Simulation summary

Calculations on ScInAl2N4 (I-4) (+2% biaxial strain in the (001) plane, other dimensions held) with GGA-PBE yield a static dielectric constant of 11.7. With PBE+D3(BJ), we obtain for orthorhombic CrO₃ (chromium trioxide) (Ama2, #40) (+1.5% [001] uniaxial strain) a static dielectric constant of 6.5.